Calculations on B2S3-I with BEEF-vdW, with its ensemble's spread yield a formation energy of -0.45 eV per atom. When it is measured, the formation enthalpy is -0.523 eV/atom (monoclinic, 298 K).
With r2SCAN, we obtain for RaAmO3 (R-3c) a formation energy of -3.02 eV per atom.
With r2SCAN, we obtain for VMn2As4 (C2/m) a formation energy of -0.38 eV per atom.
With r2SCAN, we obtain for Pb2SnCdTe4 (R3m) (R3m order with 10% unlike pairs) a formation energy of -0.42 eV per atom.
Calculations on TaMo5 (Cmmm) with LDA (remark: doubtful: it includes the strain energy of another functional's geometry) yield a formation energy of -0.07 eV per atom.
With LDA, we obtain for FePd2Al3 (P-3m1) a formation energy of -0.69 eV per atom.
Calculations on CuAlOSe (P4/nmm) with r2SCAN yield a formation energy of -1.22 eV per atom.
Calculations on Cr2MnRh6 (C2/m) with r2SCAN yield a formation energy of -0.18 eV per atom.
With r2SCAN, we obtain for Ba3Pd (Pnma) a formation energy of -0.31 eV per atom.
Calculations on Li2CdUCl8 (P2/m) with r2SCAN+U yield a formation energy of -1.86 eV per atom.
Calculations on Ba4CoFeN4 (P21/m) with HSE06 yield a formation energy of -0.51 eV per atom.
Calculations on K2YPuS4 (P2/m) with r2SCAN+rVV10 yield a formation energy of -2.09 eV per atom.
With r2SCAN, we obtain for LiY2CuSe4 (R3m) a formation energy of -1.69 eV per atom.
Calculations on As2S5 (Fdd2) with HSE06 (remark: doubtful: it includes the strain energy of another functional's geometry) yield a formation energy of -0.07 eV per atom. Measurements on As2S5 (phase not stated) find a formation enthalpy of -35 kcal/mol (298 K).
With r2SCAN+rVV10, we obtain for C15H14BrNO2 (P-1) a formation energy of -0.14 eV per atom.
Calculations on CrSeCl (P3m1) with r2SCAN+rVV10 yield a formation energy of -1.18 eV per atom.